{"compound": "BaB4S7", "space_group": "No. 31", "method": "r²SCAN", "density of states effective mass for electrons [m0]": 1.2, "CB effective density of states at 300 K [cm^-3]": 3.2e+19, "CB1–CB2 separation [eV]": 0.19, "hole effective mass [m0]": 1.5, "density-of-states mass m_d* for holes [m0]": 2.4, "effective density of states at the valence band edge at 300 K [cm^-3]": 9.3e+19}
{"compound": "KScSe2", "space_group": "No. 166", "method": "r2SCAN+rVV10", "density of states effective mass for electrons [m0]": 1.9, "CB effective density of states at 300 K [cm^-3]": 6.8e+19, "CB1–CB2 separation [eV]": 1.32, "hole effective mass [m0]": 0.59, "density-of-states mass m_d* for holes [m0]": 1.2, "effective density of states at the valence band edge at 300 K [cm^-3]": 3.5e+19}
{"compound": "K2LiEuCl6", "space_group": "No. 225", "method": "r2SCAN+rVV10", "density of states effective mass for electrons [m0]": 3.4, "CB effective density of states at 300 K [cm^-3]": 1.6e+20, "energy of the next same-spin conduction band above the lowest conduction band [eV]": 4.99, "separation between the spin-up and spin-down conduction band minima [eV]": 4.04, "hole effective mass [m0]": 2.6, "density-of-states mass m_d* for holes [m0]": 4.7}
{"compound": "BaVF5", "space_group": "No. 15", "method": "r2SCAN+U", "density of states effective mass for electrons [m0]": 21, "CB effective density of states at 300 K [cm^-3]": 2.4e+21, "energy of the next same-spin conduction band above the lowest conduction band [eV]": 1.18, "density-of-states mass m_d* for holes [m0]": 41, "effective density of states at the valence band edge at 300 K [cm^-3]": 6.5e+21, "E(VB) − E(VB−1) in the spin channel of the valence-band maximum [eV]": 0.27}
{"compound": "C3H9SBr", "space_group": "No. 11", "method": "r2SCAN+rVV10", "density of states effective mass for electrons [m0]": 1.7, "CB effective density of states at 300 K [cm^-3]": 5.4e+19, "CB1–CB2 separation [eV]": 0.18, "hole effective mass [m0]": 6.8, "density-of-states mass m_d* for holes [m0]": 8.3, "effective density of states at the valence band edge at 300 K [cm^-3]": 6e+20}
{"compound": "Rb3TiBr7", "space_group": "No. 8", "method": "r2SCAN+rVV10", "density of states effective mass for electrons [m0]": 8.2, "CB effective density of states at 300 K [cm^-3]": 5.9e+20, "CB1–CB2 separation [eV]": 0.00, "hole effective mass [m0]": 4.8, "density-of-states mass m_d* for holes [m0]": 11, "effective density of states at the valence band edge at 300 K [cm^-3]": 9.5e+20}
{"compound": "NaCrSnF6", "space_group": "No. 163", "method": "r2SCAN+U", "density of states effective mass for electrons [m0]": 4.2, "CB effective density of states at 300 K [cm^-3]": 2.1e+20, "energy of the next same-spin conduction band above the lowest conduction band [eV]": 0.08, "separation between the spin-up and spin-down conduction band minima [eV]": 0.89, "hole effective mass [m0]": 1.7, "density-of-states mass m_d* for holes [m0]": 1.7}
{"compound": "YTiO3Br", "space_group": "C2/m", "method": "r²SCAN", "density of states effective mass for electrons [m0]": 9.1, "CB effective density of states at 300 K [cm^-3]": 6.9e+20, "CB1–CB2 separation [eV]": 0.26, "hole effective mass [m0]": 2.2, "density-of-states mass m_d* for holes [m0]": 4.7, "effective density of states at the valence band edge at 300 K [cm^-3]": 2.5e+20}
{"compound": "NaCmTe2", "space_group": "No. 166", "method": "r2SCAN+rVV10", "density of states effective mass for electrons [m0]": 1.0, "CB effective density of states at 300 K [cm^-3]": 2.5e+19, "energy of the next same-spin conduction band above the lowest conduction band [eV]": 0.35, "hole effective mass [m0]": 0.65, "density-of-states mass m_d* for holes [m0]": 0.92, "effective density of states at the valence band edge at 300 K [cm^-3]": 2.2e+19}
{"compound": "LiAgSnBr4", "space_group": "Imma", "method": "r2SCAN+rVV10", "density of states effective mass for electrons [m0]": 1.0, "CB effective density of states at 300 K [cm^-3]": 2.6e+19, "CB1–CB2 separation [eV]": 0.07, "hole effective mass [m0]": 1.9, "density-of-states mass m_d* for holes [m0]": 4.0, "effective density of states at the valence band edge at 300 K [cm^-3]": 2e+20}
{"compound": "Rb2BaPaS4", "space_group": "No. 10", "method": "r2SCAN+rVV10", "density of states effective mass for electrons [m0]": 1.8, "CB effective density of states at 300 K [cm^-3]": 6.3e+19, "energy of the next same-spin conduction band above the lowest conduction band [eV]": 0.02, "separation between the spin-up and spin-down conduction band minima [eV]": 0.19, "hole effective mass [m0]": 24, "density-of-states mass m_d* for holes [m0]": 7.9}
{"compound": "scheelite-type BiAsO4", "method": "r²SCAN", "density of states effective mass for electrons [m0]": 1.6, "CB effective density of states at 300 K [cm^-3]": 5e+19, "CB1–CB2 separation [eV]": 1.01, "hole effective mass [m0]": 1.3, "density-of-states mass m_d* for holes [m0]": 3.0, "effective density of states at the valence band edge at 300 K [cm^-3]": 1.3e+20}
{"compound": "AgSbSe2", "space_group": "C2/c", "method": "r2SCAN+rVV10", "density of states effective mass for electrons [m0]": 0.69, "CB effective density of states at 300 K [cm^-3]": 1.4e+19, "CB1–CB2 separation [eV]": 0.33, "hole effective mass [m0]": 0.33, "density-of-states mass m_d* for holes [m0]": 1.1, "effective density of states at the valence band edge at 300 K [cm^-3]": 2.9e+19}
{"compound": "RbLi6(BO3)2F", "space_group": "No. 62", "method": "r²SCAN", "density of states effective mass for electrons [m0]": 0.63, "CB effective density of states at 300 K [cm^-3]": 1.3e+19, "CB1–CB2 separation [eV]": 0.35, "hole effective mass [m0]": 3.3, "density-of-states mass m_d* for holes [m0]": 7.8, "effective density of states at the valence band edge at 300 K [cm^-3]": 5.5e+20}
{"compound": "Na2Sr3CeO6", "space_group": "No. 12", "method": "r²SCAN", "density of states effective mass for electrons [m0]": 38, "CB effective density of states at 300 K [cm^-3]": 5.8e+21, "CB1–CB2 separation [eV]": 0.23, "hole effective mass [m0]": 2.6, "density-of-states mass m_d* for holes [m0]": 7.6, "effective density of states at the valence band edge at 300 K [cm^-3]": 5.3e+20}
{"compound": "BaSrTi2N4", "space_group": "No. 99", "method": "r²SCAN", "density of states effective mass for electrons [m0]": 1.1, "CB effective density of states at 300 K [cm^-3]": 2.8e+19, "CB1–CB2 separation [eV]": 1.20, "hole effective mass [m0]": 1.0, "density-of-states mass m_d* for holes [m0]": 4.1, "effective density of states at the valence band edge at 300 K [cm^-3]": 2.1e+20}
{"compound": "KNa2NpO4", "space_group": "No. 69", "method": "r²SCAN", "density of states effective mass for electrons [m0]": 18, "CB effective density of states at 300 K [cm^-3]": 1.9e+21, "energy of the next same-spin conduction band above the lowest conduction band [eV]": 0.03, "hole effective mass [m0]": 13, "density-of-states mass m_d* for holes [m0]": 13, "effective density of states at the valence band edge at 300 K [cm^-3]": 1.2e+21}
{"compound": "CsCu2NbTe4", "space_group": "No. 33", "method": "r2SCAN+rVV10", "density of states effective mass for electrons [m0]": 3.3, "CB effective density of states at 300 K [cm^-3]": 1.5e+20, "CB1–CB2 separation [eV]": 0.00, "hole effective mass [m0]": 0.87, "density-of-states mass m_d* for holes [m0]": 1.4, "effective density of states at the valence band edge at 300 K [cm^-3]": 3.9e+19}
{"compound": "Cs3Dy2YTe6", "space_group": "No. 12", "method": "r2SCAN+rVV10", "density of states effective mass for electrons [m0]": 1.2, "CB effective density of states at 300 K [cm^-3]": 3.3e+19, "CB1–CB2 separation [eV]": 0.29, "hole effective mass [m0]": 0.53, "density-of-states mass m_d* for holes [m0]": 1.1, "effective density of states at the valence band edge at 300 K [cm^-3]": 2.9e+19}
{"compound": "SrZnTi2O6", "space_group": "No. 15", "method": "r²SCAN", "density of states effective mass for electrons [m0]": 11, "CB effective density of states at 300 K [cm^-3]": 8.6e+20, "CB1–CB2 separation [eV]": 0.23, "hole effective mass [m0]": 2.9, "density-of-states mass m_d* for holes [m0]": 3.2, "effective density of states at the valence band edge at 300 K [cm^-3]": 1.4e+20}
{"compound": "Cs2RbCeF6", "space_group": "No. 14", "method": "r2SCAN+U", "density of states effective mass for electrons [m0]": 16, "CB effective density of states at 300 K [cm^-3]": 1.6e+21, "energy of the next same-spin conduction band above the lowest conduction band [eV]": 0.00, "separation between the spin-up and spin-down conduction band minima [eV]": 0.02, "density-of-states mass m_d* for holes [m0]": 28, "effective density of states at the valence band edge at 300 K [cm^-3]": 3.7e+21}
{"compound": "Sc2AlCrS6", "space_group": "No. 146", "method": "r²SCAN", "density of states effective mass for electrons [m0]": 4.2, "CB effective density of states at 300 K [cm^-3]": 2.1e+20, "energy of the next same-spin conduction band above the lowest conduction band [eV]": 0.19, "separation between the spin-up and spin-down conduction band minima [eV]": 0.39, "hole effective mass [m0]": 0.87, "density-of-states mass m_d* for holes [m0]": 0.69}
{"compound": "Mn3In4Cl10", "space_group": "No. 139", "method": "r2SCAN+U+rVV10", "density of states effective mass for electrons [m0]": 1.6, "CB effective density of states at 300 K [cm^-3]": 5.1e+19, "energy of the next same-spin conduction band above the lowest conduction band [eV]": 0.00, "hole effective mass [m0]": 2.8, "density-of-states mass m_d* for holes [m0]": 3.5, "effective density of states at the valence band edge at 300 K [cm^-3]": 1.6e+20}
{"compound": "V4O3F9", "space_group": "No. 1", "method": "r2SCAN+U", "density of states effective mass for electrons [m0]": 4.2, "CB effective density of states at 300 K [cm^-3]": 2.2e+20, "energy of the next same-spin conduction band above the lowest conduction band [eV]": 0.27, "separation between the spin-up and spin-down conduction band minima [eV]": 1.05, "hole effective mass [m0]": 5.8, "density-of-states mass m_d* for holes [m0]": 6.2}
{"compound": "RbLiLu2O4", "space_group": "No. 63", "method": "r²SCAN", "density of states effective mass for electrons [m0]": 0.80, "CB effective density of states at 300 K [cm^-3]": 1.8e+19, "CB1–CB2 separation [eV]": 0.20, "hole effective mass [m0]": 3.4, "density-of-states mass m_d* for holes [m0]": 5.0, "effective density of states at the valence band edge at 300 K [cm^-3]": 2.8e+20}
{"compound": "Cs2PbCu2Br6", "space_group": "No. 12", "method": "r2SCAN+rVV10", "density of states effective mass for electrons [m0]": 0.32, "CB effective density of states at 300 K [cm^-3]": 4.6e+18, "CB1–CB2 separation [eV]": 1.47, "hole effective mass [m0]": 3.6, "density-of-states mass m_d* for holes [m0]": 6.0, "effective density of states at the valence band edge at 300 K [cm^-3]": 3.6e+20}
{"compound": "SrGeVO5", "space_group": "No. 15", "method": "r2SCAN+U", "density of states effective mass for electrons [m0]": 3.5, "CB effective density of states at 300 K [cm^-3]": 1.6e+20, "energy of the next same-spin conduction band above the lowest conduction band [eV]": 0.00, "hole effective mass [m0]": 6.1, "density-of-states mass m_d* for holes [m0]": 5.7, "effective density of states at the valence band edge at 300 K [cm^-3]": 3.4e+20}
{"compound": "Ag3AsS3", "space_group": "No. 161", "method": "r²SCAN", "density of states effective mass for electrons [m0]": 1.1, "CB effective density of states at 300 K [cm^-3]": 2.9e+19, "CB1–CB2 separation [eV]": 0.46, "hole effective mass [m0]": 0.57, "density-of-states mass m_d* for holes [m0]": 0.60, "effective density of states at the valence band edge at 300 K [cm^-3]": 1.2e+19}
{"compound": "SrAlH4I", "space_group": "No. 12", "method": "r²SCAN", "density of states effective mass for electrons [m0]": 0.72, "CB effective density of states at 300 K [cm^-3]": 1.5e+19, "CB1–CB2 separation [eV]": 0.44, "hole effective mass [m0]": 1.6, "density-of-states mass m_d* for holes [m0]": 3.5, "effective density of states at the valence band edge at 300 K [cm^-3]": 1.7e+20}
{"compound": "Ag3Sc3ZrTe8", "space_group": "No. 166", "method": "r2SCAN+rVV10", "density of states effective mass for electrons [m0]": 1.0, "CB effective density of states at 300 K [cm^-3]": 2.6e+19, "CB1–CB2 separation [eV]": 0.00, "hole effective mass [m0]": 0.24, "density-of-states mass m_d* for holes [m0]": 0.55, "effective density of states at the valence band edge at 300 K [cm^-3]": 1e+19}
{"compound": "Ag2PbPuCl8", "space_group": "No. 2", "method": "r2SCAN+rVV10", "density of states effective mass for electrons [m0]": 12, "CB effective density of states at 300 K [cm^-3]": 1.1e+21, "energy of the next same-spin conduction band above the lowest conduction band [eV]": 0.22, "separation between the spin-up and spin-down conduction band minima [eV]": 1.30, "hole effective mass [m0]": 1.6, "density-of-states mass m_d* for holes [m0]": 4.3}
{"compound": "KAg3F4", "space_group": "Pm-3n", "method": "r²SCAN", "density of states effective mass for electrons [m0]": 0.53, "CB effective density of states at 300 K [cm^-3]": 9.8e+18, "CB1–CB2 separation [eV]": 3.01, "hole effective mass [m0]": 4.9, "density-of-states mass m_d* for holes [m0]": 22, "effective density of states at the valence band edge at 300 K [cm^-3]": 2.5e+21}